crystal; space group; functional; remark; result
ZnGaON; R3m, No. 160; r2SCAN+rVV10; -; "conventional cell volume (hexagonal axes) 137.5 Å³; number of atoms in the cell 12"
CoNiGeSi; Pmn21; GGA-PBE; -; "conventional cell volume 102.2 Å³; number of formula units Z 2"
MnPt4; R-3m, No. 166; r²SCAN; -; conventional cell volume (hexagonal axes, 120 atoms) 1804 Å³
PdAsP; C2, No. 5; r2SCAN+rVV10; -; "conventional cell volume 217.1 Å³; number of formula units Z 4"
RaSnCl3F3; P1; GGA-PBEsol; -; conventional cell volume (Z = 1) 193.6 Å³
ScZnAlC2; P-4m2, No. 115; MACE-MPA-0 (machine-learned potential); -; "conventional cell volume (Z = 1) 67.75 Å³; volume per atom 13.55 Å³"
rock-salt LiCl; Fm-3m; GGA-PBE; -; "conventional cell volume 138.3 Å³; number of formula units Z 4"
RbLi2PBr6; R-3, No. 148; PET-OMAD-S (machine-learned potential); -; "conventional cell volume (hexagonal axes, 30 atoms) 917.4 Å³; volume per atom 30.58 Å³"
wurtzite CdSe; P63mc, No. 186; PBE+D3(BJ); -; "conventional cell volume 115.6 Å³; number of atoms in the cell 4"
AuAg3In; R3m; SevenNet-l3i5 (machine-learned potential); -; conventional cell volume (hexagonal axes, Z = 3) 288.3 Å³
Mg2Cd2ZnS5; P1, No. 1; GGA-PBEsol; -; "conventional cell volume 226.6 Å³; number of atoms in the cell 10"
Ga5AlN6; P3m1, No. 156; WC; -; "conventional cell volume 136.6 Å³; number of formula units Z 1"
Sn5C7Si4; P3m1, No. 156; DFT-LDA; -; conventional cell volume (16 atoms) 227.8 Å³
Tl2SnCl6; Fm-3m, No. 225; GGA-PBE; -; conventional cell volume (Z = 4) 1085 Å³
Hf2SnO5; P21/c, No. 14; r2SCAN+rVV10; -; "conventional cell volume (32 atoms) 432.6 Å³; volume per atom 13.52 Å³"
CdTiTeO6; P-31m, No. 162; GGA-PBEsol; -; "conventional cell volume 231.5 Å³; number of atoms in the cell 18"
Au4Al3; I4/mmm, No. 139; EAM (force field); doubtful: it relaxed to a cell whose proportions differ from the given one's by over 8%; conventional cell volume (14 atoms) 244.6 Å³
Mg5ZnO6; C2/m, No. 12; GGA-PBEsol; -; "conventional cell volume 225.6 Å³; number of formula units Z 2"
In3Al2P5; Cm; MACE-MPA-0+D3(BJ) (machine-learned potential); -; "conventional cell volume 469.3 Å³; number of formula units Z 2"
BaSr3Au4Sn2; C2, No. 5; GGA-PBEsol; -; "conventional cell volume 547.6 Å³; number of formula units Z 2"
BaCaOSe; P63mc; HSE; -; "conventional cell volume (8 atoms) 220.9 Å³; volume per atom 27.62 Å³"
Cr3Nb9S16; C2/m, No. 12; r²SCAN; -; "conventional cell volume (Z = 2) 982.2 Å³; volume per atom 17.54 Å³"
TaCo2Al; Fm-3m; GGA-PBEsol; -; "conventional cell volume (Z = 4) 204.0 Å³; volume per atom 12.75 Å³"
akimotoite (MgSiO3); -; r²SCAN; -; "conventional cell volume (hexagonal axes) 262.8 Å³; number of formula units Z 6"
ZrScNi7; Cm; r²SCAN; -; "conventional cell volume 226.1 Å³; number of formula units Z 2; volume per atom 12.56 Å³"
Ga5AlP5As; P1, No. 1; GFN1-xTB (tight binding); -; "conventional cell volume (Z = 1) 283.7 Å³; volume per atom 23.65 Å³"
InGa3N4; Pmm2, No. 25; GFN1-xTB (tight binding); -; conventional cell volume (8 atoms) 110.5 Å³
Y3MnIr8; R3m, No. 160; r²SCAN; -; "conventional cell volume (hexagonal axes, 36 atoms) 627.5 Å³; volume per atom 17.43 Å³"
HfZrTiN3; Imm2; GGA-PBEsol; -; conventional cell volume (Z = 2) 131.0 Å³
Hf3Ti2N5; R-3m; GGA-PBEsol; -; "conventional cell volume (hexagonal axes) 316.6 Å³; number of atoms in the cell 30"
chalcopyrite AgFeSe2; -; GGA-PBE; -; "conventional cell volume 385.9 Å³; number of atoms in the cell 16"
Ca4YSe5; I4/m; r2SCAN+rVV10; -; "conventional cell volume 502.0 Å³; number of atoms in the cell 20; volume per atom 25.10 Å³"